r2SCAN+rVV10 predicts that BiYS in P4/nmm, tetragonal has a Drude plasma frequency of 5.82 eV, a r.m.s. Fermi speed of 12.9 ×10⁵ m/s, a ρλ of 20.0 ×10⁻¹⁶ Ω m², a smallest principal plasma frequency of 1.48 eV, a maximum plasma energy ħω_p of 7.05 eV and a figure of merit ρλ along the optimal transport axis of 13.9 ×10⁻¹⁶ Ω m².
r2SCAN meta-GGA predicts that SnCu₄Cr in F4̄3m, cubic has a real part ε1 of the complex permittivity for 633 nm light of -11 and an imaginary part of the dielectric function at 633 nm of 37.
r2SCAN meta-GGA predicts that Au₃Nb₂Zr₄C₃ in C2/c, monoclinic has a Zr 4d PDOS per atom integrated over occupied states of 2.9, a Zr 4d-band center vs. EF (occupied states) of -2.71 eV, a Nb 4d PDOS per atom integrated over occupied states of 4.1, a Nb 4d-band center vs. EF (occupied states) of -2.84 eV, an Au 5d PDOS per atom integrated over occupied states of 9.6 and an Au 5d-band center vs. EF (occupied states) of -4.77 eV.
DFT (PBEsol) gives Hg₂ZnCdSTe₃ in Amm2, orthorhombic (-0.8% isotropic strain within the (001) plane) a lowest optical phonon frequency at Γ (imaginary shown as negative) of 20.65 cm^-1.
r2SCAN meta-GGA gives PrCaSi₃ in Cmcm, orthorhombic a ρ_calc of 3.97 g/cm3, an energy above the lowest-energy combination of other phases of 83 meV atom⁻¹ and a density of states at the Fermi level of 0.48 per eV per atom.
r2SCAN meta-GGA predicts that AlMnCrC in P3̄m1, trigonal has an electric field gradient Vzz at Cr of -1.38 ×10²¹ V/m², a ηQ(Cr) of 0.00, an absolute value of eQV_zz/h at the chromium nucleus of 5.01 MHz, a maximum chromium nuclear quadrupole resonance (NQR) frequency of 2.50 MHz, an electric field gradient Vzz at Mn of 0.74 ×10²¹ V/m² and a ηQ(Mn) of 0.00.
r2SCAN+rVV10 predicts that Hg₃TeSe₂ in Cc, monoclinic has a modulus of rigidity (G) of 12.7 GPa, a modulus of elasticity in tension of 35.0 GPa, a Poisson ratio (ν) of 0.38, a ρ_calc of 7.97 g/cm3, a B of 49.1 GPa and an AU of 1.6.
r2SCAN meta-GGA predicts that Pd₇CaGe₂ in I4/mmm, tetragonal has a real part ε1 of the complex permittivity for 633 nm light of -4.0 and an imaginary part of the dielectric function at 633 nm of 23.
r2SCAN+rVV10 shifted to the HSE06 gap gives Ga₂CaI₈ in C2/m, monoclinic a n∞ of 2.00, a high-frequency dielectric constant of 4.01, an index of refraction at 589 nm of 2.09, a static electronic birefringence of 0.053, an optical anisotropy Δn (589 nm) of 0.059 and an Abbe's number of 15.
r2SCAN meta-GGA predicts that wurtz-stannite CdCu₂SiSe₄ has a mean vibrational wavenumber of the Cu sublattice of 116 cm^-1, a mean vibrational wavenumber of the Cd sublattice of 95 cm^-1, a mean vibrational wavenumber of the Si sublattice of 351 cm^-1 and a mean vibrational wavenumber of the Se sublattice of 159 cm^-1.
r2SCAN+U predicts that weberite-type CrNiNa₂F₇ has a ΔHf of -2.87 eV per atom.
r2SCAN meta-GGA gives VW3N4 in Imm2 an a of 2.840 Å, a b of 11.25 Å, a cell parameter along the c axis of 4.907 Å, a ρ_calc of 13.95 g/cm3, an avg. NN distance rNN of 2.140 Å and a shortest nearest-neighbor distance of 2.129 Å.
r2SCAN+rVV10 gives LaY2ScBi4 in P2/m an atomic volume of 31.5 Å3/atom.
optB88-vdW gives Pt₂SnSSe₅ in P3m1, trigonal (remark: without LO-TO splitting) a highest Γ-point phonon frequency of 296 cm^-1.
r2SCAN with spin–orbit coupling predicts that SnZnTl₂Se₄ in I4̄2m, tetragonal has a magnitude of the valence-band spin splitting of 0.00 meV, a spin-splitting energy ΔE (CB) of 5 meV and a k-linear conduction-band spin-splitting coefficient of 0.20 eV Å.
r2SCAN meta-GGA gives a random mixed crystal of YMgAlIn (In fraction 0.762) in P6̄2m, hexagonal a mixing enthalpy ΔH_mix of 1.8 meV atom⁻¹, a mixing enthalpy interaction parameter of 0.031 eV per shared site, a ρ_calc of 4.58 g/cm3 and a relative excess volume V^E/V_Vegard of 0.1 %.